Computed values

When C11H4O3S2 (P21) is calculated with r2SCAN+rVV10, the bulk modulus is 15 GPa.
We ran r2SCAN on Ba3NF3 (P21/m) and found that its bulk modulus is 47 GPa.
When C4H10BaN8O6 (P-1) is calculated with r2SCAN+rVV10, the bulk modulus is 25 GPa.
When Y3ScSb3Te (Amm2) is calculated with PET-OMat-S (machine-learned potential), the bulk modulus is 59 GPa.